NaBiTeSe [P3m1], P3m1 order with 50% unlike pairs by MACE-MPA-0 (machine-learned potential) -> relative energy taking the P3m1 atomic ordering with 33% unlike-species pairs as zero 21.09 meV/atom